Computed values

Q: What does r2SCAN+rVV10 give for V3NiSb5 (Fmmm)?
A: The unit cell volume is 1418 Å³ and the number of atoms in the cell is 72.

Task: estimate the r2SCAN+U result for triclinic La₄MgTi₃O₁₂ (P1̄).
Answer: unit cell volume 248.8 Å³ and number of formula units Z 1

Task: estimate the r2SCAN+SOC result for hexagonal Pd₂AsTe (P6̄m2).
Answer: unit cell volume (4 atoms) 78.69 Å³

Q: What does r2SCAN+rVV10 give for rhombohedral NaScPb₂O₆ (R3)?
A: The unit cell volume (hexagonal axes, 30 atoms) is 393.9 Å³ and the volume per atom is 13.13 Å³.